First-principles data

With a learned potential, harmonic, at constant volume, on a structure that the potential relaxed and DFT didn't, we obtain for γ-Zn3(PO4)2 (P21/c) (element: Zn) a harmonic heat capacity at 298 K by a learned potential of 217 J/(mol K). As measured, Zn3(PO4)2 (phase not stated) has a heat capacity of 234.1 J/(mol K) (298 K).

With a learned potential, harmonic, at constant volume, on a structure that the potential relaxed and DFT didn't, we obtain for KNa2B3O6 (#15) (element: Na) a harmonic heat capacity at 298 K by a learned potential of 193 J/(mol K).

Calculations on HfTa2SnH2 (P42/mmc) (element: H) with a learned potential, harmonic, at constant volume, on a structure that the potential relaxed and DFT didn't yield a harmonic heat capacity at 298 K by a learned potential of 100.2 J/(mol K).

Calculations on RbInSe2 (I4/mcm) with a learned potential, harmonic, at constant volume, on a structure that the potential relaxed and DFT didn't yield a harmonic heat capacity at 298 K by a learned potential of 96.4 J/(mol K).

Calculations on LaPt2AuIn4 (#123) (element: La) with a learned potential, harmonic, at constant volume, on a structure that the potential relaxed and DFT didn't yield a harmonic heat capacity at 298 K by a learned potential of 194.4 J/(mol K).

With a learned potential, harmonic, at constant volume, on a structure that the potential relaxed and DFT didn't, we obtain for Cu3ScSe3 (#148) a harmonic heat capacity at 298 K by a learned potential of 166.6 J/(mol K).

Calculations on LiZr2MoIn2 (P4/mmm) with a learned potential, harmonic, at constant volume, on a structure that the potential relaxed and DFT didn't yield a harmonic heat capacity at 298 K by a learned potential of 140.4 J/(mol K).

Calculations on yttrium scandate (YScO3) (#62) with a learned potential, harmonic, at constant volume, on a structure that the potential relaxed and DFT didn't yield a harmonic heat capacity at 298 K by a learned potential of 96.5 J/(mol K).

Calculations on CrFe2SnGe2 (#65) with a learned potential, harmonic, at constant volume, on a structure that the potential relaxed and DFT didn't yield a harmonic heat capacity at 298 K by a learned potential of 138.0 J/(mol K).

Calculations on CsRb2Au3 (#63) (element: Cs) with a learned potential, harmonic, at constant volume, on a structure that the potential relaxed and DFT didn't yield a harmonic heat capacity at 298 K by a learned potential of 148.8 J/(mol K).

With a learned potential, harmonic, at constant volume, on a structure that the potential relaxed and DFT didn't, we obtain for KSrNbO4 (#129) a harmonic heat capacity at 298 K by a learned potential of 143.5 J/(mol K).

Calculations on K2SrZnSb2 (R-3m) (element: Sr) with a learned potential, harmonic, at constant volume, on a structure that the potential relaxed and DFT didn't yield a harmonic heat capacity at 298 K by a learned potential of 145.8 J/(mol K).